Hf3Ti3CoSeS (space group P-6) / HISS+SOC / unit cell volume 145.0 Å³ / number of atoms in the cell 9
MgGeO2 (space group P4mm) / rev-vdW-DF2 / unit cell volume (Z = 3) 183.8 Å³ / volume per atom 15.31 Å³
In4Al2N3P3 (space group P3m1) / PET-OMat-S (machine-learned potential) / unit-cell volume (Z = 1) 228.6 Å³
SrCo2As2 (space group I4/mmm) / MACE-MPA-0 (machine-learned potential) / cell volume V (Z = 2) 183.9 Å³
HgSe (space group I4/mmm) / LDA / cell volume (Z = 4) 179.0 Å³ / volume per atom 22.38 Å³
Cs2HgPb (space group Cmcm) / r²SCAN / unit cell volume 784.3 Å³ / number of formula units Z 4
Ag3Fe (space group Fm-3m) / MACE-MPA-0 (machine-learned potential) / unit cell volume 269.6 Å³ / number of atoms in the cell 16
anatase-type ZrO2 (space group I41/amd) / r²SCAN / unit-cell volume 172.3 Å³ / number of atoms in the cell 12 / volume per atom 14.36 Å³